Cu<sub>2</sub>GeSb [#187] / DFT (r2SCAN) / total magnetic moment per formula unit 0.00 μ_B